## Cr1 Nb1 Ru1 Se6 (space group P-1)
r2SCAN+rVV10 results
remark: the magnetic order is undecided
net magnetic moment μ: 0.00 μ_B/atom

## Pb3 Te4 Tl1 (space group Pm-3m)
r²SCAN results
net magnetic moment μ: 0.00 μ_B/atom

## Ga2GeO5 (space group Pnnm)
r2SCANh results
net magnetic moment μ: 0.00 μ_B/atom

## F6 Hf1 Pd1 (space group Fm-3m)
r²SCAN results
net magnetic moment μ: 0.00 μ_B/atom

## Ge1 Mn3 N8 Re1 Zn3 (space group R3m)
r²SCAN results
remark: the magnetic order is undecided
net magnetic moment μ: 0.25 μ_B/atom

## Nb5Te8 (space group C2/m)
r2SCAN+rVV10 results
net magnetic moment μ: 0.13 μ_B/atom

## Ag6 Hf1 Mg3 Ti2 (space group Cmmm)
MS-PBEl results
net magnetic moment μ: 0.26 μ_B/atom

## Hf4Fe3Al16 (space group P4/mmm)
r²SCAN results
net magnetic moment μ: 0.00 μ_B/atom

## Co1 Rh2 (space group Cm)
r²SCAN results
net magnetic moment μ: 1.10 μ_B/atom

## Rh2 Sc6 Sn1 (space group Immm)
r²SCAN results
net magnetic moment μ: 0.00 μ_B/atom

## hexagonal perovskite CsCuCl3 (space group P6122)
r2SCAN+rVV10 results
net magnetic moment μ: 0.00 μ_B/atom

## Ce2Co3P2N2 (space group P4/nmm)
r2SCAN+rVV10 results
remark: the magnetic order is undecided
net magnetic moment μ: 0.34 μ_B/atom

## Cu1 Sr1 Te3 Y1 (space group Cmcm)
HSE results
net magnetic moment μ: 0.00 μ_B/atom

## Cl1 Fe1 O3 Sr2 (space group P4/nmm), at the lattice parameters of Ca2FeO3Cl
r2SCAN+D3(BJ) results
net magnetic moment μ: 0.67 μ_B/atom

## In1 N2 Ti3 (space group P63/mmc)
r²SCAN results
net magnetic moment μ: 0.00 μ_B/atom

## Al2 B1 Nd1 Os2 (space group P4/mmm)
r²SCAN results
net magnetic moment μ: 0.57 μ_B/atom